First-principles data

With PET-OMat-S (machine-learned potential), we obtain for CrInBr3 (space group P21/c) a unit-cell volume (Z = 4) of 636.5 Å³.
With r2SCAN, we obtain for ordered OsGa0.5Al1.5 (space group Amm2) a unit cell volume of 166.1 Å³, a number of atoms in the cell of 12 and a volume per atom of 13.84 Å³.
With LDA, we obtain for Al5Co4Si3 (space group P-43m) a cell volume V (12 atoms) of 161.8 Å³ and a volume per atom of 13.48 Å³.
With rev-vdW-DF2, we obtain for spinel zinc gallate (space group Fd-3m) a unit cell volume of 593.6 Å³ and a number of atoms in the cell of 56.
Calculations on PbTi2SnO6 (space group Fm-3m) with PBE+U yield a unit cell volume of 507.0 Å³ and a number of formula units Z of 4.
Calculations on PbCoMg (space group P4/nmm) with PET-OMat-S (machine-learned potential) yield a volume of the unit cell of 117.6 Å³, a number of atoms in the cell of 6 and a volume per atom of 19.60 Å³.
With SevenNet-l3i5 (machine-learned potential), we obtain for AuPd2Te6 (space group P-31c) a conventional cell volume of 465.9 Å³, a number of formula units Z of 2 and a volume per atom of 25.88 Å³.
With r2SCAN+U, we obtain for Co4LaSr3O12 (space group Pm) a unit-cell volume (20 atoms) of 240.6 Å³.
With PBEsol, we obtain for Al2Mg3S5Se (space group R3) a cell volume (hexagonal axes, 33 atoms) of 767.1 Å³.
With Stillinger-Weber (force field), we obtain for Hg5S2Se2Te (space group Imm2) a volume of the conventional unit cell of 557.2 Å³, a number of formula units Z of 2 and a volume per atom of 27.86 Å³.
Calculations on Mg2Rh2PtBi (space group P4/nmm) with r2SCAN yield a unit cell volume (12 atoms) of 224.9 Å³.
Calculations on Al2Ga2PAs3 (space group Cm) with PBE+D3(BJ) yield a volume of the conventional unit cell of 360.8 Å³ and a number of atoms in the cell of 16.
Calculations on Rb2SnO3 (rubidium stannate) (space group Cmcm) with HSE06 yield a unit-cell volume of 463.4 Å³ and a number of formula units Z of 4.
Calculations on ZnCdTe2 (space group I-42d) with HSEsol yield a unit cell volume of 492.6 Å³ and a number of formula units Z of 4.
Calculations on NiFe3Co4 (space group P-4m2) with LDA (remark: doubtful) yield a volume of the conventional unit cell (8 atoms) of 79.22 Å³.
Calculations on Cd3Hg3STe5 (space group Pmmm) with PBE yield a cell volume V (12 atoms) of 331.1 Å³ and a volume per atom of 27.59 Å³.
With r2SCAN, we obtain for Pd3Ni2 (space group P-3m1) a unit cell volume (5 atoms) of 67.85 Å³ and a volume per atom of 13.57 Å³.
Calculations on Ni2RuV (space group P4/mmm) with SOGGA yield a volume of the conventional unit cell (Z = 1) of 46.06 Å³.
Calculations on scheelite hafnium germanate with CHGNet 0.3.0+D3(BJ) (machine-learned potential) yield a conventional cell volume of 249.6 Å³, a number of formula units Z of 4 and a volume per atom of 10.40 Å³.
With HSE06, we obtain for TlLiCs2Cl6 (space group Fm-3m) a unit cell volume (Z = 4) of 1155 Å³.
With MACE-MPA-0 (machine-learned potential), we obtain for Hg2K3RbO4 (space group Amm2) a volume of the unit cell of 471.5 Å³ and a number of formula units Z of 2.
With PBEsol, we obtain for Ti3Ru5 (space group Cmmm) a unit cell volume (Z = 2) of 223.6 Å³ and a volume per atom of 13.97 Å³.
With r2SCAN+rVV10, we obtain for ReNa2O3 (space group P21/m) a conventional cell volume (Z = 4) of 257.3 Å³.
Calculations on CuMg2 (space group Fddd) with PET-OMat (a learned potential that was trained on PBE), at its own relaxed structure and not DFT's yield a cell volume (48 atoms) of 865.0 Å³ and a volume per atom of 18.02 Å³.
With PBE, we obtain for AlGaSb2 (space group P-4m2) a cell volume V of 120.6 Å³, a number of formula units Z of 1 and a volume per atom of 30.15 Å³.
Calculations on AlNaSeS (space group Ima2) with r2SCAN+rVV10 yield a volume of the conventional unit cell (Z = 4) of 338.2 Å³.
With r2SCAN, we obtain for Rh7Mg4P6 (space group Im-3m) a volume of the conventional unit cell (Z = 2) of 483.5 Å³.
With r2SCAN, we obtain for Zn13Cu (space group C2/m) a volume of the unit cell (Z = 2) of 395.1 Å³.
With r2SCAN+rVV10, we obtain for NiP2S6 (space group P2) a volume of the unit cell (Z = 1) of 195.9 Å³.
Calculations on PtAcBr (space group P-3m1) with r2SCAN+rVV10 yield a unit-cell volume of 188.9 Å³ and a number of atoms in the cell of 6.
With rVV10, we obtain for PbMn2I6 (space group C2/m) a volume of the unit cell (18 atoms) of 667.8 Å³.
Calculations on GeSe (space group Cmc21) with r2SCAN+rVV10 yield a volume of the unit cell (Z = 4) of 190.8 Å³.